With r2SCAN+U+rVV10, we obtain for Ag₂AuCl₆Mn (space group P1) a saturation magnetization of 0.20 T and a spin polarisation at the Fermi level of 47 %.
With HSE06, we obtain for CsCuSc2S4 (space group Cmcm) a calculated E_gap of 1.84 eV.
Calculations on BrCl₂Cs₃ (space group P-3m1) with PBEsol yield a formation energy from the elements of -1.99 eV atom⁻¹.
Calculations on Sc3HfZr4 (space group Pmm2) with r2SCAN yield a reflectivity at 450 nm of 56 %, a reflectivity at 550 nm of 55 %, a reflectivity at 633 nm of 54 % and a reflectivity at 650 nm of 54 %.
Calculations on Ba2CaAg3Sb4 (space group P-4m2) with r2SCAN+rVV10 yield a formation energy from the elements of -0.75 eV atom⁻¹.
With r2SCAN+rVV10, we obtain for Pu2C3-type yttrium sesquicarbide (100) covered by hexagonal magnesium(0001) a work of interfacial separation of 1.22 J/m², a minimum atom–atom distance between film and substrate of 2.22 Å and an interfacial contact potential of 0.978 eV.
Calculations on Ce2Ir5B2 (space group R-3m) with r2SCAN yield a stiffness coefficient c11 of 398 GPa, a stiffness coefficient c12 of 118 GPa, a stiffness coefficient c13 of 152 GPa, a stiffness coefficient c33 of 383 GPa, a stiffness coefficient c44 of 71.0 GPa and a stiffness coefficient c14 of 4.8 GPa.
With r2SCAN, we obtain for FeRu₅Ti₄ (space group P4/mmm) a DOS(EF) of 0.27 per eV per atom.
With r2SCAN + SOC, we obtain for hole carriers in CuNbO₃ (space group C2/m) (remark: The undoped crystal's own electrons and holes change the coefficient by 10 μV/K or more up to 10¹⁹ per cm³ at 900 K, and the second set's often at heavier doping and lower temperature too. Those values, of which some even have their sign reversed, hang on the gap, and on giving electrons and holes the same relaxation time. r2SCAN usually makes a gap too narrow. HSE06 gives these bands a gap of 2.19 eV; The holes are so heavy that they may hop rather than move in bands, which the calculation assumes) a S (600 K, doping 1e+18 cm⁻³) of 838 uV/K, a S (600 K, doping 1e+19 cm⁻³) of 642 uV/K, a S (600 K, doping 1e+20 cm⁻³) of 444 uV/K and a S (600 K, doping 1e+21 cm⁻³) of 243 uV/K.
Calculations on GaS (space group R-3m) with rev-vdW-DF2 yield a hole effective mass (harmonic mean over directions) of 0.374 m₀.
With phonons alone in r2SCAN, at 300 K, we obtain for Cu₅GeP (space group P4/mmm) a r2SCAN electron mean free path at 300 K, including any spin-orbit correction of 12.1 nm and a r2SCAN electron-phonon resistivity at 300 K, SOC-corrected where applicable of 9.84 μΩ·cm.
With PBEsol, we obtain for the point defect Si_C in COTi₂ (space group I4₁/amd) (substituted fraction x = 1/8) a DOS near EF (about ±0.4 eV) of 0.402 states/eV per atom.
Calculations on the point defect Br_Se in Ag₂GaInSe₂Te₂ (space group C2) (substituted fraction x = 1/8) with HSE06 yield a calculated maximum bandgap in the neighbourhood of the Fermi energy of 0.936 eV and a calculated energy of the lowest unoccupied state relative to the highest occupied state of 0.000 eV.
Calculations on Cu₂S₄SrTi (space group I222) with r2SCAN shifted to the HSE06 gap yield a calculated absorption onset energy minus bandgap of 0.01 eV, a direct absorption onset at α = 10 μm⁻¹ of 2.20 eV, a 589 nm absorption coefficient due to k-conserving transitions of 7.2 per μm and a limiting efficiency of a 0.5-micrometre-thick solar cell based on the direct absorption spectrum of 32.2 %.
Calculations on NaSnH (space group P21/m) with HSE06 yield a min. optical phonon freq. at Γ (imag. as negative) of 84.78 1/cm.
Calculations on Cs2NaLiS2 (space group P-4m2) with PBEsol yield a C13 of 17.67 GPa, a C33 of 32.45 GPa, a C44 of 11.25 GPa, a Poisson's ratio from the Hill-averaged bulk and shear moduli of 0.277, a speed of sound (longitudinal, polycrystalline) of 3.332 km/s and an aggregate shear-wave velocity VS of 1.849 km/s.